Simulation summary

r²SCAN gives Rb2CrH4 (space group P4/mmm) a unit cell volume (Z = 1) of 151.9 Å³.

r2SCAN+rVV10 gives LiHf2S4 (space group Fd-3m) a unit cell volume (56 atoms) of 1142 Å³ and a volume per atom of 20.39 Å³.

r²SCAN predicts that RbAcHgO3 (space group P21/m) has a unit cell volume of 276.0 Å³ and a number of atoms in the cell of 12.

r2SCAN+rVV10 predicts that Ba2Nd2Cd2H (space group I4/mmm) has a unit cell volume (14 atoms) of 452.9 Å³.

PBE predicts that AlB2-type NbB2 (space group P6/mmm) has a unit cell volume of 27.84 Å³ and a number of formula units Z of 1.

HSE06 gives Cs6Au2I3Br (space group C2) a unit cell volume of 1334 Å³ and a number of atoms in the cell of 24.

r²SCAN gives CuCo4InSe8 (space group F-43m) a unit cell volume (56 atoms) of 1066 Å³.

PBEsol gives Y3GaAl4O12 (space group R3) a unit cell volume (hexagonal axes, Z = 3) of 597.0 Å³ and a volume per atom of 9.951 Å³.

PBE+D3 predicts that GaInAsBi (space group P3m1) has a unit cell volume of 124.7 Å³, a number of formula units Z of 1 and a volume per atom of 31.17 Å³.

HSE06 predicts that orthorhombic PbHfO3 (space group Pbam) has a unit cell volume (40 atoms) of 566.0 Å³ and a volume per atom of 14.15 Å³.

r²SCAN gives Mg4Ga2Al (space group P-1) a unit cell volume of 277.8 Å³ and a number of formula units Z of 2.

OFR2 gives Zr2Si2TeSe (space group P4mm) a unit cell volume of 120.2 Å³, a number of formula units Z of 1 and a volume per atom of 20.04 Å³.

r2SCANh predicts that SrMn2F6 (space group P-31m) has a unit cell volume (Z = 1) of 136.3 Å³.

r2SCAN+rVV10 gives La4Bi3Te (space group I4/mmm) a unit cell volume (Z = 2) of 570.9 Å³.

PBEsol predicts that In3PAsSb (space group P3m1) has a unit cell volume (Z = 2) of 351.3 Å³.

rVV10 gives SnSe2 (space group R-3m) a unit cell volume (hexagonal axes, 9 atoms) of 249.0 Å³ and a volume per atom of 27.66 Å³.

r²SCAN gives CaYAlO4 (space group I4mm) a unit cell volume (Z = 2) of 156.2 Å³.

PET-OMATPES (a learned potential that was trained on r2SCAN), at its own relaxed structure and not DFT's predicts that KOH (space group P21/c) has a unit cell volume of 161.9 Å³ and a number of formula units Z of 4.

PBE+U gives LiNiAlF6 (space group P321) a unit cell volume of 281.9 Å³ and a number of formula units Z of 3.

r²SCAN predicts that MgIr3 (space group Imm2) has a unit cell volume (8 atoms) of 115.1 Å³.

r2SCAN+U+rVV10 predicts that Co2CrBr6 (space group Pnnm) has a unit cell volume of 440.8 Å³ and a number of formula units Z of 2.

PBE gives Pt7NiGeSi7 (space group Pm) a unit cell volume of 243.1 Å³ and a number of atoms in the cell of 16.

r2SCAN0 predicts that Pb4V2O4(Se2O5)(SeO3)4 (space group Fdd2) has a unit cell volume (Z = 8) of 4008 Å³.

PBEsol predicts that CoPd4Ni3 (space group P3m1) has a unit cell volume (8 atoms) of 101.6 Å³ and a volume per atom of 12.70 Å³.

r²SCAN gives MgZr2Si (space group P4/mmm) a unit cell volume (Z = 1) of 77.01 Å³.

PBE gives InGaSn2O6 (space group R3) a unit cell volume (hexagonal axes) of 393.8 Å³, a number of formula units Z of 3 and a volume per atom of 13.13 Å³.

rigid-ion Morse (force field) gives SnGeO4 (space group P-421m) a unit cell volume of 127.5 Å³ and a number of formula units Z of 2.

r²SCAN gives Zr2ZnC (space group R-3m) a unit cell volume (hexagonal axes, 12 atoms) of 200.3 Å³.

PBEsol gives ZrAlFe2Ir2Ga2 (space group P-4m2) a unit cell volume of 109.1 Å³ and a number of atoms in the cell of 8.

PBEsol+D3(BJ) predicts that PNF2 (space group Cmc21) has a unit cell volume of 199.8 Å³ and a number of formula units Z of 4.

HSE06 predicts that Zr4W (space group I4/m) has a unit cell volume of 217.7 Å³ and a number of formula units Z of 2.

r²SCAN gives Ba3LaO4 (space group I4/mmm) a unit cell volume of 320.6 Å³ and a number of atoms in the cell of 16.